## La2Ni3PtAs4 (space group P-4m2)
HSE06 results
calculated bandgap: 0.00 eV

## FeNbO4 (space group Pnc2)
r2SCAN+U results
11 component of the elastic stiffness tensor in Voigt notation: 325 GPa
12 component of the elastic stiffness tensor in Voigt notation: 154 GPa
13 component of the elastic stiffness tensor in Voigt notation: 110 GPa
22 component of the elastic stiffness tensor in Voigt notation: 307 GPa
23 component of the elastic stiffness tensor in Voigt notation: 157 GPa
33 component of the elastic stiffness tensor in Voigt notation: 266 GPa